DFT results

[DFT (r2SCAN)] CaNi3ZnC (space group P6/mmm): unscreened Drude plasma energy = 2.55 eV, lowest unscreened intraband plasma energy over electric-field directions = 2.37 eV, lowest plasmon frequency = 12.52 eV, Q_LSP (−ε′/ε″) at 633 nm = 0.04, solar absorptance of an opaque sample = 46 %, fraction of daylight transmitted by a 10-nm-thick film = 28 %
[DFT (r2SCAN)] MgHfNi2 (space group Fm-3m): unscreened Drude plasma energy = 5.84 eV, lowest plasmon frequency = 14.46 eV, solar absorptance of an opaque sample = 39 %, fraction of daylight transmitted by a 10-nm-thick film = 39 %, ⟨ε_2^inter⟩ (800–2500 nm) = 21